Computed values

r2SCAN+U gives double perovskite La2CuIrO6 in P-1 a magnetic moment of 2.0 μB/formula unit.

r²SCAN gives CuFePd2 in I4/mmm, no. 139 a magnetic moment of 4.0 μB/formula unit.

r2SCAN+U gives KLiCa2Mn2V4(PO4)6 in P1 a magnetic moment of 0.00 μB/formula unit.

PBEsol gives AlLiPtRh in F-43m, no. 216 a magnetic moment of 0.00 μB/formula unit.

PBE+U predicts that Ir4Mn3O12Sr in Im-3, no. 204 (remark: another spin order may be lower) has a magnetic moment of 11.0 μB/formula unit.

rVV10 predicts that IrO10Si4 in P4/ncc, no. 130 (remark: another spin order may be lower) has a magnetic moment of 3.0 μB/formula unit.

r²SCAN predicts that RaNb7O9 in P4/mmm has a magnetic moment of 0.00 μB/formula unit.

r2SCAN+rVV10 predicts that Cs2S2Se3 in Cmc21, no. 36 has a magnetic moment of 0.00 μB/formula unit.